Simulation summary

Calculations on hexagonal Mg2Co3O8 (P63mc, hexagonal) (at T = 600 K) with r²SCAN+U yield a lattice thermal conductivity (κl) along [100] of 13 W m-1 K-1, a κL along b of 13 W m-1 K-1 and a κ_lat (c axis) of 5.3 W m-1 K-1.
Calculations on SrTm2O4 (Pnma) (at 300 K) with r²SCAN yield a lattice thermal conductivity of 6.1 W m-1 K-1, a lattice thermal conductivity without isotope scattering of 6.1 W m-1 K-1, a lattice thermal conductivity of a polycrystal with 100 nm grains of 4.2 W m-1 K-1, a thermal diffusivity α (lattice only) of 2.5 mm²/s, an isochoric heat capacity per unit volume of 2.47 MJ/(m³ K) and a heat-capacity-weighted anharmonic phonon linewidth as a percentage of frequency of 2.2.